Calculated properties

With r²SCAN+rVV10, we obtain for La4SiTeSe2 (P2/m, No. 10) a single-crystal elastic constant C46 of 23.3 GPa.

Calculations on Ni9In2Sb (P4/mmm, No. 123) with r2SCAN yield a single-crystal elastic constant C11 of 259 GPa, a single-crystal elastic constant C12 of 136 GPa, a single-crystal elastic constant C13 of 138 GPa, a single-crystal elastic constant C33 of 259 GPa, a single-crystal elastic constant C44 of 105 GPa and a single-crystal elastic constant C66 of 104 GPa.

With r2SCAN, we obtain for Ho2CuB4O10 (P21/c, No. 14) a single-crystal elastic constant C11 of 351 GPa, a single-crystal elastic constant C12 of 119 GPa, a single-crystal elastic constant C13 of 123 GPa, a single-crystal elastic constant C22 of 345 GPa, a single-crystal elastic constant C23 of 132 GPa and a single-crystal elastic constant C33 of 438 GPa.

Calculations on C4H7KO6 (Cc) with r²SCAN+rVV10 and r²SCAN yield a single-crystal elastic constant C46 of -3.7 GPa.

With r²SCAN+rVV10, we obtain for RbAuI3 (C2/m) a single-crystal elastic constant C46 of -2.6 GPa.

Calculations on BeAlSiO4(OH) (P21/c) with r2SCAN yield a single-crystal elastic constant C11 of 296 GPa, a single-crystal elastic constant C12 of 86.4 GPa, a single-crystal elastic constant C13 of 104 GPa, a single-crystal elastic constant C22 of 263 GPa, a single-crystal elastic constant C23 of 81.8 GPa and a single-crystal elastic constant C33 of 326 GPa.

With r2SCAN, we obtain for La2SiO4(CN2) (P21/c, No. 14) a single-crystal elastic constant C46 of 5.4 GPa.

With r2SCAN, we obtain for Ho3Ni6Al2 (Im-3m) a single-crystal elastic constant C11 of 169 GPa, a single-crystal elastic constant C12 of 84.5 GPa and a single-crystal elastic constant C44 of 73.2 GPa.